Simulation summary

| formula | symmetry | functional | volume of the unit cell [Å³] | number of formula units Z |
|---|---|---|---|---|
| CoGe2Mn2Ni | P-6m2 | r²SCAN | 76.92 | 1 |